Calculations on Ba3Ta2S7 [Cmmm] with r2SCAN+rVV10 yield a real permittivity ε′ at 633 nm of 6.3 and an optical dielectric constant (imaginary part, 633 nm) of 2.4. With r2SCAN, we obtain for the Co-Ni compound Co3Ni [Pmm2] a real permittivity ε′ at 633 nm of -9.5 and an optical dielectric constant (imaginary part, 633 nm) of 35. Calculations on the Sr-Ni-In compound SrNi4In [F-43m] with r2SCAN yield a real permittivity ε′ at 633 nm of -12 and an optical dielectric constant (imaginary part, 633 nm) of 14. With r2SCAN, we obtain for the Ca-Pd-Zn compound Ca3Pd2Zn9 [Immm] a real permittivity ε′ at 633 nm of -16 and an optical dielectric constant (imaginary part, 633 nm) of 15. Calculations on the V-W-Mo compound VWMo [Cm] with r2SCAN yield a real permittivity ε′ at 633 nm of -0.56 and an optical dielectric constant (imaginary part, 633 nm) of 26. With r2SCAN, we obtain for the Sr-Ca-Ir compound SrCa2Ir [Cmcm] a real permittivity ε′ at 633 nm of -1.4 and an optical dielectric constant (imaginary part, 633 nm) of 15. Calculations on Pd2PtP (palladium platinum phosphide) [Pnma] with r2SCAN yield a real permittivity ε′ at 633 nm of -4.0 and an optical dielectric constant (imaginary part, 633 nm) of 19. Calculations on Hf2Pd2Ga3 [C2/m] with r2SCAN yield a real permittivity ε′ at 633 nm of 2.6 and an optical dielectric constant (imaginary part, 633 nm) of 27. Calculations on the Co-Au-Sn compound CoAuSn4 [P4/mmm] with r2SCAN yield a real permittivity ε′ at 633 nm of -0.42 and an optical dielectric constant (imaginary part, 633 nm) of 28. Calculations on the Y-Pd-Ga compound Y8PdGa2 [C2/m] with r2SCAN yield a real permittivity ε′ at 633 nm of -2.7 and an optical dielectric constant (imaginary part, 633 nm) of 18. With r2SCAN, we obtain for the Ca-Al-Sn compound Ca3Al2Sn4 [C2/m] a real permittivity ε′ at 633 nm of 9.5 and an optical dielectric constant (imaginary part, 633 nm) of 22. With r2SCAN, we obtain for Mn4CoIrSi2 [P-4m2] a real permittivity ε′ at 633 nm of 10 and an optical dielectric constant (imaginary part, 633 nm) of 20. With r2SCAN, we obtain for the Sc-Zr-In compound ScZr2In [I4/mmm] a real permittivity ε′ at 633 nm of -2.9 and an optical dielectric constant (imaginary part, 633 nm) of 26. Calculations on the Ca-Mg-Zn-Sn compound CaMg2Zn2Sn2 [R-3m] with r2SCAN yield a real permittivity ε′ at 633 nm of 8.9 and an optical dielectric constant (imaginary part, 633 nm) of 32. Calculations on the Y-Cu-Zn compound Y2Cu2Zn [Immm] with r2SCAN yield a real permittivity ε′ at 633 nm of -12 and an optical dielectric constant (imaginary part, 633 nm) of 13. Calculations on Sr2FeTcO6 (strontium iron technetium oxide) [I4/m] with r2SCAN+U yield a real permittivity ε′ at 633 nm of 2.8 and an optical dielectric constant (imaginary part, 633 nm) of 3.0. Calculations on the La-Pd-Cu compound La2PdCu3 [Pmm2] with r2SCAN yield a real permittivity ε′ at 633 nm of -4.1 and an optical dielectric constant (imaginary part, 633 nm) of 8.6. With r2SCAN+rVV10, we obtain for SrAg2GeTe4 [I222] a real permittivity ε′ at 633 nm of 13 and an optical dielectric constant (imaginary part, 633 nm) of 4.7. Calculations on the Sr-Mg-Pd-Zn compound SrMgPd2Zn2 [P-3m1] with r2SCAN yield a real permittivity ε′ at 633 nm of -8.3 and an optical dielectric constant (imaginary part, 633 nm) of 16. With r2SCAN, we obtain for the Pt-Cu-Zn compound Pt2Cu5Zn [Pbam] a real permittivity ε′ at 633 nm of -12 and an optical dielectric constant (imaginary part, 633 nm) of 18. Calculations on Y6P3SeS2 [C2/m] with r2SCAN yield a real permittivity ε′ at 633 nm of 1.3 and an optical dielectric constant (imaginary part, 633 nm) of 0.99. Calculations on the La-Rh-Bi compound LaRh4Bi12 [Im-3] with r2SCAN+rVV10 yield a real permittivity ε′ at 633 nm of -4.2 and an optical dielectric constant (imaginary part, 633 nm) of 34. Calculations on Ba3AuAl4 [Pmmn] with r2SCAN yield a real permittivity ε′ at 633 nm of 0.90 and an optical dielectric constant (imaginary part, 633 nm) of 18. With r2SCAN, we obtain for CaFe2Ga2C (calcium iron gallium carbide) [P4/mmm] a real permittivity ε′ at 633 nm of 4.1 and an optical dielectric constant (imaginary part, 633 nm) of 14.